{"formula": "monoclinic sodium ditellurite (Na₂Te₂O₅)", "sg": "C2/c", "case": "interstitial H atom (Hᵢ)", "xc": "r2SCAN with HSE06 band edges", "remark": "further charges may be stable", "(+/-) charge transition level above the VBM [eV]": 2.98, "(+/-) charge transition level below the CBM [eV]": 1.11}
{"formula": "InSiS3", "sg": "P1", "xc": "r2SCAN meta-GGA", "bulk modulus [GPa]": 23}
{"formula": "orthorhombic SrSbAs", "sg": "Cmcm", "xc": "optB86b-vdW", "remark": "doubtful", "density of electronic states g(E) within roughly 0.2 eV on either side of the Fermi level [states/eV per atom]": 0.290}
{"formula": "monoclinic barium iridium antimonide BaIr₂Sb₂", "sg": "P2₁/m", "xc": "r2SCAN meta-GGA", "electron occupation of the 5p subshell per antimony atom": 3.5, "barycentre of the filled part of the Sb 5p band referenced to the Fermi energy [eV]": -3.85}
{"formula": "orthorhombic BeGeN₂ (310)", "sg": "C222", "xc": "r2SCAN meta-GGA", "surface formation energy [J/m2]": 2.5}
{"formula": "Pb₀.₄₈₆Ge₀.₅₁₄Te", "sg": "Fm3̄m", "case": "random alloy", "xc": "r2SCAN+rVV10", "remark": "The cell didn't keep the structure that is given, since the atoms of one kind of site moved 0.15 Å together, so its values are those of a distorted form", "ΔEf [eV per atom]": -0.2}
{"formula": "rhombohedral ordered CoGa₀.₇₅Al₀.₂₅", "sg": "R3̄m", "case": "external pressure of 4.5 GPa", "xc": "r2SCAN meta-GGA", "unit-cell edge length a [Å]": 3.986, "cell parameter along the c axis [Å]": 19.53, "volumetric mass density [g/cm³]": 8.750, "average nearest-neighbor distance ⟨dNN⟩ [Å]": 2.430, "shortest bond length from Co to its first coordination sphere [Å]": 2.421, "maximum first-shell bond length around cobalt [Å]": 2.462}
{"formula": "rhombohedral rubidium potassium copper phosphide RbK₂Cu₃P₂", "sg": "R3̄m", "xc": "r2SCAN meta-GGA", "V/N [Å³ per atom]": 24}
{"formula": "monoclinic Sm-Ru compound Sm₅Ru₂", "sg": "C2/c", "xc": "r2SCAN meta-GGA", "ρ × λ (worst axis) [×10⁻¹⁶ Ω m²]": 33.8}
{"formula": "tetragonal ordered MnSe₀.₂Te₀.₈", "sg": "I4̄m2", "case": "magnetic ordering: ferromagnetic", "xc": "HSE06 hybrid DFT", "max. atomic spin moment ms [μ_B]": 4.648}
{"formula": "rhombohedral ordered Mg₀.₄Hg₀.₆S₀.₄Te₀.₆", "sg": "R3m", "xc": "r2SCAN meta-GGA", "volumetric mass density [g/cm³]": 5.956, "average nearest-neighbor distance ⟨dNN⟩ [Å]": 2.658, "unit-cell edge length a [Å]": 4.419, "cell parameter along the c axis [Å]": 54.28, "mean distance between the mercury site and the 4 closest atoms [Å]": 2.724}
{"formula": "orthorhombic cesium strontium bismuth oxide CsSr₂BiO₅", "sg": "Immm", "xc": "r2SCAN meta-GGA", "electron occupation of the 5p subshell per cesium atom": 5.9, "band center ε_5p − E_VBM of occupied Cs states [eV]": -6.93, "electron occupation of the 6s subshell per bismuth atom": 1.0, "band center ε_6s − E_VBM of occupied Bi states [eV]": -8.40, "electron occupation of the 6p subshell per bismuth atom": 1.1, "band center ε_6p − E_VBM of occupied Bi states [eV]": -3.47}
{"formula": "hexagonal hafnium indium carbide Hf₄InC₃", "sg": "P6₃/mmc", "xc": "r2SCAN meta-GGA", "shear modulus G [GPa]": 132, "Young modulus [GPa]": 315, "transverse contraction ratio": 0.20, "volumetric mass density [g/cm³]": 11.9, "bulk modulus B [GPa]": 173, "AU": 0.07}
{"formula": "tetragonal strontium indium selenide SrIn₂Se₄", "sg": "I422", "case": "at the lattice parameters of CaIn₂Se₄", "xc": "HSE12s", "calculated energy gap [eV]": 2.6}
{"formula": "tetragonal zirconium telluride Zr₅Te₄ (001)", "sg": "I4/m", "case": "7.6 Å thin film", "xc": "r2SCAN meta-GGA", "WF [eV]": 3.6}
{"formula": "zinc-blende cadmium selenide", "xc": "r2SCAN+rVV10", "shear modulus G [GPa]": 14, "Young modulus [GPa]": 40, "observed": "CdSe (F-43m): Young's modulus 53 GPa (film, on GaSb (211)B substrate, nanoindentation); CdSe (P63mc): shear modulus 15.3 GPa"}